First-principles data

delafossite AlCuO<sub>2</sub> (space group R-3m, no. 166)
functional: B3LYP
formation energy from the elements: -2.38 eV atom⁻¹

VAlO<sub>3</sub> (space group P1, no. 1)
functional: r2SCAN+U
C45: -0.2 GPa
C46: -0.7 GPa
C56: -5.0 GPa

MgSiO<sub>3</sub> orthopyroxene, Va<sub>Mg</sub> defect, site 8c at 0.14 0.12 0.51
functional: r2SCAN with HSE06 band edges
unpaired-electron count n<sub>unp</sub> at a net charge of +2: 2
unpaired-electron count n<sub>unp</sub> at a net charge of 0: 2
unpaired-electron count n<sub>unp</sub> at a net charge of -1: 1
unpaired-electron count n<sub>unp</sub> at a net charge of -2: 0.00

Ga<sub>5</sub>RhSc (space group P4/mmm, no. 123)
functional: r2SCAN meta-GGA
Bader volume averaged over Sc sites: 11.2 Å³
Bader volume averaged over Rh sites: 19.3 Å³
Bader volume averaged over Ga sites: 17.4 Å³

WO<sub>5</sub>P (space group C2/c, no. 15)
functional: r2SCAN+U
bulk modulus B: 80 GPa

AuAgHf<sub>4</sub> (space group P4/mmm, no. 123)
functional: r2SCAN meta-GGA
unscreened plasma energy of the conduction electrons: 3.64 eV
lowest of the three principal unscreened plasma energies: 3.13 eV
lowest bulk plasmon energy: 13.52 eV
solar absorptance of an opaque sample: 45 %
visible light transmittance of a 10 nm film: 23 %
hyperbolic bandwidth: 0.00 eV

GaY<sub>4</sub>N<sub>2</sub>S (space group P-6m2, no. 187)
functional: r2SCAN meta-GGA
C11: 194 GPa
C12: 64.5 GPa
C13: 69.9 GPa
C33: 187 GPa
C44: 73.7 GPa

Ni3Mn3S8 (space group R-3m)
functional: r2SCAN meta-GGA
Drude plasma frequency: 2.48 eV
Fermi velocity v<sub>F</sub> (rms): 3.04 ×10⁵ m/s
λ × ρ<sub>0</sub>: 27.1 ×10⁻¹⁶ Ω m²
minimum plasma frequency: 2.42 eV
maximum plasma frequency: 2.50 eV
resistivity–mean free path product along the best axis: 26.7 ×10⁻¹⁶ Ω m²

C<sub>7</sub>H<sub>8</sub>ClNO<sub>2</sub> (space group P2<sub>1</sub>/c, no. 14)
functional: r2SCAN+rVV10
formation energy from the elements: -0.39 eV atom⁻¹

ScAgSe<sub>2</sub> (space group P2<sub>1</sub>2<sub>1</sub>2<sub>1</sub>, no. 19), at 300 K
functional: r2SCAN meta-GGA
lattice contribution to the thermal conductivity along a within one grain of size 100 nm: 0.79 W/(m·K)
intragrain lattice thermal conductivity along b for a grain size of 100 nm: 0.58 W/(m·K)
single-grain lattice thermal conductivity κ<sub>l</sub> (c axis, 100 nm grain): 0.75 W/(m·K)

Al<sub>2</sub>AgPd (space group P4/mmm, no. 123)
functional: r2SCAN meta-GGA
elastic shear modulus: 47.2 GPa
modulus of elasticity: 127 GPa
transverse contraction ratio: 0.35
crystal density: 7.38 g/cm3
bulk modulus B: 137 GPa
Ranganathan–Ostoja-Starzewski anisotropy index: 2.7

InRh<sub>2</sub>Ta<sub>2</sub>Sb (space group I-42d, no. 122)
functional: r2SCAN meta-GGA
5d-projected electron count per Ta site in the occupied bands: 3.8
occupied Ta 5d band center relative to the valence band maximum: -2.16 eV
4d-projected electron count per Rh site in the occupied bands: 8.3
occupied Rh 4d band center relative to the valence band maximum: -3.18 eV
5s-projected electron count per In site in the occupied bands: 1.1
occupied In 5s band center relative to the valence band maximum: -5.98 eV